crystal & symmetry & method & result \\
\hline
MgRh$_5$ & R32 & SCAN+rVV10 & conventional cell volume (hexagonal axes, Z = 3) 247.0 Å³ \\
MoSi & P2$_1$3 & PET-OMat-S (machine-learned potential) & conventional cell volume (8 atoms) 116.0 Å³; volume per atom 14.49 Å³ \\
BaYCu10 & Pmmm & r²SCAN & conventional cell volume (12 atoms) 186.8 Å³ \\
Ti$_3$Co$_3$Si$_2$Ge & P$\bar{6}$ & CHGNet 0.3.0 (machine-learned potential) & conventional cell volume 120.1 Å³; number of atoms in the cell 9 \\